Calculated properties

We ran MGGAC on tetragonal Mn-Co-Pt compound Mn2CoPt in P4/mmm and found that its DOS near E_F (about ±0.4 eV) is 0.604 states/eV per atom, its DOS spin polarization near E_F is -29.92 % and its highest spin moment of any atom is 3.632 μB.